Calculated properties

With DFT (PBEsol), we obtain for CuAu2In2 (space group P-3m1) a V/N of 19.3 A^3/atom.

With r²SCAN+rVV10, we obtain for Ni3GeS5 (space group P2_12_12_1, No. 19) a V/N of 15.0 A^3/atom.

Calculations on LuF3 (lutetium fluoride) (space group Pm-3m, No. 221) with PET-OMAD-S (machine-learned potential) yield a V/N of 19.9 A^3/atom.

With r²SCAN+rVV10, we obtain for C28H32CdN2O4P2S4 (space group P-1, No. 2) a V/N of 10.7 A^3/atom.

With r2SCAN meta-GGA, we obtain for Ti2SiN4 (space group Pbam, No. 55) a V/N of 9.0 A^3/atom.

Calculations on Ti2Pd4Pt (space group C2/m) with r2SCAN meta-GGA yield a V/N of 15.0 A^3/atom.

Calculations on SnMoS4 (space group I-4, No. 82) with mBEEF yield a V/N of 31.2 A^3/atom.

Calculations on CdSnSeTe (space group R3m, No. 160) with rVV10 yield a V/N of 28.7 A^3/atom.

With DFT (PBEsol), we obtain for Ca2HFBr2 (space group P-4m2, No. 115) (remark: doubtful: it relaxed to a cell whose proportions differ from the given one's by over 8%) a V/N of 19.6 A^3/atom.

Calculations on RuLaC2 (space group Amm2, No. 38) with r2SCAN meta-GGA yield a V/N of 15.2 A^3/atom.

Calculations on Nb4Na13O17 (space group P-1, No. 2) with r2SCAN meta-GGA yield a V/N of 12.2 A^3/atom.

Calculations on Hf3Zr3Ge2Si (space group P-62m, No. 189) with r2SCAN meta-GGA yield a V/N of 19.7 A^3/atom.